According to MACE-MPA-0 (machine-learned potential), VTi2 (space group Fd-3m) (remark: without LO-TO splitting) has a highest phonon wavenumber at q = 0 (without LO–TO splitting) of 109 cm-1.